Computed values

r²SCAN+rVV10 gives Ti4GeTe8 [No. 160] a net magnetic moment of 0.00 μB/atom. r²SCAN predicts that Ni2Mn [No. 62] has a net magnetic moment of 1.69 μB/atom. r²SCAN+U gives Mn3LaBa4O12 [No. 166] a net magnetic moment of 0.41 μB/atom. r²SCAN+rVV10 predicts that SnCr2Rb2Se6 [No. 12] has a net magnetic moment of 0.00 μB/atom.